At the DD-RSH-CAM level, As on O's site in ZnInGaO4 (space group R3m) (site 3a at 0 0 0.36) (remark: further charges may be stable) shows a dFC (hole capture, initial charge state -1) of 0.76 eV, a mean phonon energy of the q → q + 1 hole-capture transition with q = -1 of 54 meV, a Huang–Rhys factor (lower bound) for hole capture in the -1 charge state of 14.1, a classical barrier height Eb for nonradiative h⁺ capture at q = -1 of 2.44 eV and a peak emission energy Eem for hole capture at charge -1 (if radiative) of 2.72 eV.
According to r2SCAN with HSE06 band edges, a Pt-site vacancy in monoclinic CuPt₂S₄ (space group P2/m) (site 1h at 0.5 0.5 0.5) (remark: further charges may be stable) has a dFC (hole capture, initial charge state -1) of 0.05 eV and a photoluminescence linewidth at 300 K for recombination of a valence-band hole with the defect in charge state -1 of 0.12 eV.